DFT results

Ta₂VMoGa₂ (P-4m2, tetragonal) (in the Hf₂VMoGa₂ lattice) was studied in PBEsol+DMFT, where its electronic heat capacity coefficient equals 6.144 mJ/(mol K²).
Mo₂B₃ (Imm2, orthorhombic) was studied in PBEsol+DMFT, where its electronic heat capacity coefficient equals 4.250 mJ/(mol K²).